r²SCAN+rVV10 run on Hf3SiO8 in Immm, No. 71 (remark: doubtful: it includes the strain energy of another functional's geometry) finished: ΔHf = -3.59 eV per atom
DFT (r2SCAN) run on Ca2MgPN in P4/mmm, No. 123 finished: ΔHf = -1.11 eV per atom
DFT (r2SCAN) run on Zr2Zn16Al in R3m, No. 160 finished: ΔHf = -0.18 eV per atom
MACE-MPA-0 (machine-learned potential) run on Pb6STe5 in C2/m, No. 12 finished: ΔHf = -0.44 eV per atom
DFT-PBEsol run on InAlSb2 in P4/mmm finished: ΔHf = 0.11 eV per atom
vdW-DF run on ordered Mg0.125Cd0.875Te in I-42m, No. 121 (remark: doubtful: it includes the strain energy of another functional's geometry) finished: ΔHf = -0.50 eV per atom
MACE-MPA-0 (machine-learned potential) run on Fe4CuAl5 in P4/mmm, No. 123 finished: ΔHf = -0.32 eV per atom
MACE-MPA-0 (machine-learned potential) run on HfNb3N4 in Pmm2, No. 25 finished: ΔHf = -1.27 eV per atom
PET-OMat-S (machine-learned potential) run on LaYC4 in P4/mmm, 1 + 1 superlattice finished: ΔHf = -0.23 eV per atom
DFT (r2SCAN) run on Y3Mg3RhAl2 in P-62m finished: ΔHf = -0.42 eV per atom
r²SCAN+rVV10 run on C13H11Cl2N3O3 in P21, No. 4 finished: ΔHf = -0.21 eV per atom
PET-OMat-S (machine-learned potential) run on HfZrNi2Au2Al2 in P3m1, 1 + 1 superlattice finished: ΔHf = -0.60 eV per atom
DFT-PBEsol run on CaTiCl5 in C2/c, No. 15 finished: ΔHf = -1.94 eV per atom
DFT (r2SCAN) run on La3Cu9Zn2 in Immm, No. 71 finished: ΔHf = -0.17 eV per atom
DFT (r2SCAN) run on Na2VO3 in C2/c, No. 15 finished: ΔHf = -2.29 eV per atom
hybrid DFT (HSE06) run on Au3BiTe4 in C2/m, No. 12 (remark: doubtful: it includes the strain energy of another functional's geometry) finished: ΔHf = -0.09 eV per atom
DFT (r2SCAN) run on MnInSi in I4/mmm, No. 139 finished: ΔHf = -0.06 eV per atom
RPBE run on Zn2MoO4(SeO3) in P21 (remark: it relaxed far from the starting structure) finished: ΔHf = -1.41 eV per atom
r²SCAN+rVV10 run on NaMgHgSbTe in P3m1, No. 156 finished: ΔHf = -0.60 eV per atom
PET-OMAD-S (machine-learned potential) run on Zn8Ag in I4/mmm finished: ΔHf = -0.02 eV per atom
DFT-PBEsol run on ordered Cd0.8Hg0.2S0.4Te0.6 in Cm, No. 8 finished: ΔHf = -0.38 eV per atom
DFT (r2SCAN) run on Sc2Zr3N4 in C2/m finished: ΔHf = -1.83 eV per atom
DFT (r2SCAN) run on Ba2Pd4GaSb3 in P-4m2, No. 115 finished: ΔHf = -0.84 eV per atom
PET-OMat-S (machine-learned potential) run on K2CaCdSb2 in P-4m2 finished: ΔHf = -0.64 eV per atom
SCAN run on AlIn5P6 in P-31m (remark: doubtful: it includes the strain energy of another functional's geometry) finished: ΔHf = -0.04 eV per atom
vdW-DF-cx run on ScCu2 in I4/mmm finished: ΔHf = -0.27 eV per atom
DFT (r2SCAN) run on Tl2SnF6 in P-3m1, No. 164 finished: ΔHf = -2.46 eV per atom
r²SCAN+rVV10 run on Ru2Ni3Cu2 in R-3m (remark: doubtful: it includes the strain energy of another functional's geometry) finished: ΔHf = 0.15 eV per atom
DFT (r2SCAN) run on VFe3Pt12 in P4/mmm, No. 123 finished: ΔHf = -0.36 eV per atom
r²SCAN+rVV10 run on SrIn2Bi2 in P63/mmc, No. 194 finished: ΔHf = -0.47 eV per atom
r²SCAN+U run on Sr3MnAsF5 in R-3m, No. 166 finished: ΔHf = -3.36 eV per atom
DFT (r2SCAN) run on RbSr2F6 in Fmmm, No. 69 finished: ΔHf = -3.42 eV per atom